DFT results

BaGeP in P21/m by r²SCAN+rVV10 => mean ε2 over 800–2500 nm (interband only, no Drude term) 5.7
MgHfB4 in Immm by r2SCAN => mean ε2 over 800–2500 nm (interband only, no Drude term) 11
GeRh5Ti2 in Pbam by r2SCAN => mean ε2 over 800–2500 nm (interband only, no Drude term) 32
PdAg in C2/m by r2SCAN => mean ε2 over 800–2500 nm (interband only, no Drude term) 25
BePTa2 in P21/m by r2SCAN => mean ε2 over 800–2500 nm (interband only, no Drude term) 32
PdPt4 in Immm by r2SCAN => mean ε2 over 800–2500 nm (interband only, no Drude term) 56
B6Sc2V in P6/mmm by r2SCAN => mean ε2 over 800–2500 nm (interband only, no Drude term) 18
As4W5 in I4/m by r2SCAN => mean ε2 over 800–2500 nm (interband only, no Drude term) 26